Calculated properties

ordered Sr₀.₅Ca₀.₅NbO₃ [I4̄2m]; PBEsol; unit cell volume (20 atoms) 251.3 Å³; volume per atom 12.57 Å³
Ca2 Cd3 Se4 Te1 [Cm]; HSE06; unit cell volume (20 atoms) 510.0 Å³; volume per atom 25.50 Å³
LaScSi [P4/nmm]; r²SCAN; unit cell volume 153.4 Å³; number of atoms in the cell 6
Ni3 P3 V1 [Cmc2₁]; r2SCAN+rVV10; unit cell volume 1023 Å³; number of atoms in the cell 84
Cu3 Mo1 [Fm3̄m]; TM; unit cell volume 198.9 Å³; number of formula units Z 4
S1 Sc1 Se1 [C2/m]; r2SCAN+rVV10; unit cell volume 254.9 Å³; number of formula units Z 4
BiI3-type iron trichloride; r2SCAN+rVV10; unit cell volume (hexagonal axes, 24 atoms) 548.2 Å³
Ni1 S4 Ti2 [C2/m]; PBE; unit cell volume 225.4 Å³; number of formula units Z 2
Ag6 As4 Cd3 S3 Se9 [R3]; r²SCAN; unit cell volume (hexagonal axes) 1953 Å³; number of atoms in the cell 75
Cu3 Ga2 Ge5 Ni8 Zn1 [Amm2]; r²SCAN; unit cell volume (38 atoms) 495.9 Å³
SrMn2As2 [P-3m1]; rVV10; unit cell volume 113.0 Å³; number of formula units Z 1; volume per atom 22.61 Å³
C6 Hf1 Nb1 Ta4 [P3m1]; PET-MAD-S 1.6 (machine-learned potential); unit cell volume 135.9 Å³; number of atoms in the cell 12
Cs2 Pt3 S4 [Fmmm]; HSEsol; unit cell volume (36 atoms) 953.6 Å³
Be1 Pb4 S3 Se2 [I4/mmm]; r²SCAN; unit cell volume (Z = 2) 536.9 Å³
purpurite (manganese(III) orthophosphate); r2SCAN+U; unit cell volume (24 atoms) 276.7 Å³
zinc-blende mercury(II) telluride; WC; unit cell volume 278.6 Å³; number of atoms in the cell 8; volume per atom 34.82 Å³